DFT results

Fm-3m ThP(100) on P-4m2 CdZnTe2(001) [zincblende (100)] was studied in r2SCAN+rVV10 with HSE06 band edges (remark: this method failed a lab check: a barrier's change between two metals on one substrate), where its n-type barrier height equals 0.36 eV and its p-type barrier height equals 1.16 eV.